At the DFT-r2SCAN level, tetragonal CdGa4MnS8 in P-4 shows an E_hull of 1 meV per atom, a cohesive energy Ec of 3.69 eV/atom and a theoretical density of 3.73 g cm⁻³. According to r2SCAN+U, Ni15O16 in R-3m has an E_hull of 89 meV per atom and a theoretical density of 6.40 g cm⁻³. At the DFT-r2SCAN level, Rb2Zr(PO4)2 in P-3 shows an E_hull of 0.0 meV per atom, a cohesive energy Ec of 5.64 eV/atom and a theoretical density of 3.34 g cm⁻³. At the r2SCAN+U+rVV10 level, triclinic Cl5Mn3O in P-1 shows an E_hull of 116 meV per atom and a theoretical density of 3.19 g cm⁻³.